ZnCr2GeO6 (space group R3, no. 146) | r2SCAN+U | average volume of zinc atoms by Bader partitioning 8.9 Å³ | average volume of chromium atoms by Bader partitioning 7.7 Å³ | average volume of germanium atoms by Bader partitioning 6.3 Å³ | average volume of oxygen atoms by Bader partitioning 11.2 Å³